| Crystal | Symmetry | Case | Theory | Isotropic Eliashberg T_c [K] |
|---|---|---|---|---|
| Sn2MoNb4Ti | P-4m2 | - | isotropic Eliashberg theory in r2SCAN | 23.7 |
| Ga7Ni2Co | I4/mmm | spin-orbit: if heavy | isotropic Eliashberg theory in r2SCAN | 2.4 |
| Zr7N8 | Fm-3m | spin-orbit: if heavy | isotropic Eliashberg theory in r2SCAN | 3.5 |
| Sc5Ge2Bi2 | Cmce | - | isotropic Eliashberg theory in r2SCAN | 0.0 |